First-principles data

r2SCAN with HSE06 band edges gives a N-on-S substitution in ordered Mg$_{0.75}$Hg$_{0.25}$S (space group P$\bar{4}$3m, #215) (in the growth that favours it most) a midgap formation energy of 3.75 eV.
r2SCAN+U+rVV10 gives Rb$_3$Mn$_2$I$_8$ (space group R$\bar{3}$m, #166) a net spin moment of 0.69 Bohr magnetons per atom.
r2SCAN gives Ca$_4$ZnGa$_3$ (space group Pmm2, #25) an interband contribution to ε$_2$ at 0.5 eV of 36, an interband contribution to ε$_2$ at 0.75 eV of 21, an interband contribution to ε$_2$ at 1 eV of 26, an interband contribution to ε$_2$ at 1.25 eV of 29, an interband contribution to ε$_2$ at 1.5 eV of 20 and an interband contribution to ε$_2$ at 2 eV of 13.
r2SCAN gives Na2ZnCl4 (space group Pnma) (at 300 K) a lattice thermal conductivity κ$_L$ of an individual 100 nm crystallite along the a axis of 0.64 W m-1 K-1, an intragrain lattice thermal conductivity along b for a grain size of 100 nm of 0.87 W m-1 K-1 and a single-grain lattice thermal conductivity κ$_l$ (c axis, 100 nm grain) of 1.1 W m-1 K-1.
r2SCAN+rVV10 with HSE06 band edges gives a Te-on-Se antisite defect in ordered ZnTe$_{0.5}$Se$_{0.5}$ (space group P3m1, #156) (in the growth that favours it most) a ΔE$_f$(q = 0) with the Fermi energy at the VBM of -0.08 eV.
r2SCAN+SOC gives a neutral Y interstitial in Y8Ge3PS4 (space group R-3m) (32-atom cell, from the pure elements) an E$_f$ of 4.36 eV.
r2SCAN gives CoNiCu$_4$Al$_4$ (space group Cm, #8) a mean atomic volume of 12.9 Å^3/atom.
HSE06 with r2SCAN's spin-orbit shift predicts that a CdBr$_2$/PbBi$_2$Te$_4$ van der Waals heterostructure has a calculated bandgap of CdBr$_2$ of 4.38 eV.
r2SCAN + SOC gives Co$_{11}$Ni$_4$ (space group P4$_2$/mnm, #136) a magnetocrystalline anisotropy constant of -0.68 MJ/m³, a magnetic anisotropy energy (MAE) of -0.046 meV per magnetic atom and a spin-only saturation magnetization μ₀M_s of 1.66 T.
r2SCAN gives Sr$_2$Cu$_5$F$_{14}$ (space group C2/c, #15) a net spin moment of 0.00 Bohr magnetons per atom.
r2SCAN predicts that ordered RhIn$_{0.5}$Al$_{0.5}$ (space group P4/mmm, #123) has a perceptual lightness L* of 75, an a* (CIELAB colour) of 3, a CIE 1976 b* coordinate of 1 and a C* of 3.
G0W0 from r2SCAN predicts that Cd$_3$In (space group Pm$\bar{3}$m, #221) has a hot-electron lifetime at 2 eV (G0W0) of 11.9 fs, an electron IMFP at 2 eV (G0W0) of 19.1 nm, an electron IMFP at 5 eV (G0W0) of 4.4 nm, a G0W0 hole lifetime at 2 eV of 12.9 fs and an inelastic scattering length of holes at 2 eV in the G0W0 approximation of 19.2 nm.
LDA predicts that MgGeS$_3$ (space group Pnma, #62) has a reciprocal of the direction-averaged inverse hole effective mass of 0.301 mₑ.
r2SCAN predicts that Sc$_6$GaAs$_2$S$_3$ (space group C2/m, #12) has a C44 of 84.1 GPa, a C55 of 51.3 GPa, a C66 of 48.8 GPa, a C15 of 12.5 GPa, a C25 of -8.6 GPa and a C35 of -7.8 GPa.
r2SCAN+rVV10 gives C$_{15}$H$_{18}$N$_2$O$_4$ (space group P$\bar{1}$, #2) a hole effective mass at 9° from the normal to the ab plane of 3.4 mₑ, a hole eff. mass (5° from bc-plane normal) of 7.0 mₑ and a hole mass m$_h$ at 10° off the b-axis of 7.9 mₑ.
r2SCAN+rVV10 gives the Pb(110)–ML α-In$_2$Se$_3$ (tetrahedral In down) interface an unrelaxed W$_{sep}$ of 0.337 J/m2, a vertical distance between the monolayer and the surface of 3.03 Å, a WF of the contact of 3.774 eV and a vacuum-level shift ΔE$_{vac}$ upon sheet adsorption of 1.731 eV.
r2SCAN gives ZrTaMn$_4$ (space group R3m, #160) an ω$_p$ of 3.02 eV, a root-mean-square Fermi velocity of 2.93 ×10⁵ m/s, a bulk resistivity × electron mean free path of 16.8 ×10⁻¹⁶ Ω m², a lowest free-carrier plasma energy of 2.87 eV, a max. plasma freq. of 3.29 eV and a resistivity–mean free path product along the best axis of 15.0 ×10⁻¹⁶ Ω m².
a dielectric-dependent hybrid + SOC predicts that BiScO$_3$/Ba$_{0.5}$Pb$_{0.5}$HfO$_3$, (001) orientation, at the in-plane lattice constant of BiScO$_3$ has a barrier height for holes going from BiScO$_3$ to Ba$_{0.5}$Pb$_{0.5}$HfO$_3$ of 0.365 eV, a calculated bandgap of BiScO$_3$ of 3.488 eV and a calculated bandgap of Ba$_{0.5}$Pb$_{0.5}$HfO$_3$ of 3.945 eV.
r2SCAN+U predicts that the (102) surface of BaCu2GeO4 (space group I41/acd) has a surface energy σ of 0.40 J/m2.
r2SCAN+rVV10 gives amorphous Sn60Zn22In12Zr6 oxide (remark: a learned potential made the glass) a volumetric mass density of 6.389 g/cc, a Young modulus of 127.846 GPa, an average cation coordination of 5.606, a mean bond distance of 2.072 Å and a ΔE$_f$ of -1.856 eV per atom.
r2SCAN+rVV10 gives AlPSe (space group P2$_1$/m, #11) a C46 of -9.3 GPa.
r2SCAN+SOC gives La8Bi2Te4SeS (space group C2/m) a density of states N(E) averaged over approximately E$_F$ ± 0.4 eV of 0.537 states/eV per atom.
r2SCAN+rVV10 gives PbTiI$_6$ (space group P$\bar{3}$m1, #164) a mean atomic volume of 44.6 Å^3/atom.
r2SCAN predicts that ZrTiZn (space group P4/nmm, #129) has a B$_0$ of 104 GPa.